Simulation summary

compound; space group; functional; result
Al4PAsSb2; P1; PBE; "unit cell volume 415.1 Å³; number of atoms in the cell 16"
Ta4Cr3; P6/mmm; PBEsol; "unit cell volume 105.4 Å³; number of atoms in the cell 7"
GdSiB; P-6m2; PBE; "unit cell volume 46.32 Å³; number of atoms in the cell 3"
ScInN2; R-3m; SevenNet-l3i5 (machine-learned potential); "unit cell volume (hexagonal axes) 148.1 Å³; number of formula units Z 3"
palladium; Fm-3m; SCAN; "unit cell volume (4 atoms) 59.28 Å³; volume per atom 14.82 Å³"
zirconium trichloride; P63/mcm; PBE; "unit cell volume 274.8 Å³; number of formula units Z 2"
Co4NiCu3; R-3m; PBEsol; "unit cell volume (hexagonal axes) 257.5 Å³; number of atoms in the cell 24"
lithium vanadyl phosphate; Cmme; r2SCAN; "unit cell volume 349.1 Å³; number of formula units Z 4; volume per atom 10.91 Å³"